Calculated properties

| compound | symmetry | theory | remark | energy of formation [eV per atom] |
|---|---|---|---|---|
| MgGeTe$_2$ | R$\bar{3}$m, rhombohedral | r²SCAN+rVV10 | - | -0.47 |
| Au$_4$MnGa | Cmmm, orthorhombic | DFT-r2SCAN | - | -0.20 |
| BiP$_2$O$_7$ | P2$_1$, monoclinic | DFT-r2SCAN | - | -1.94 |
| Li$_4$Pa$_3$NpTe$_8$ | R$\bar{3}$m, rhombohedral | r²SCAN+rVV10 | - | -1.09 |
| Ag$_2$YInI$_6$ | R3, rhombohedral | DFT (LDA) | - | -1.07 |
| rhombohedral CsGeBr3 | R3m | revPBE | it relaxed far from the starting structure | -1.14 |
| Mo$_2$ZnN | P6$_3$/mmc, hexagonal | DFT-PBEsol | - | -0.20 |
| Cu$_2$SnSb | P$\bar{6}$m2, hexagonal | DFT-r2SCAN | - | 0.01 |